* Mg$_{4}$Pd$_{3}$Zn (P4/mmm): DFT (r2SCAN) mean atoms-in-molecules (AIM) charge on Mg 1.57 e, mean atoms-in-molecules (AIM) charge on Pd -1.69 e, mean atoms-in-molecules (AIM) charge on Zn -1.23 e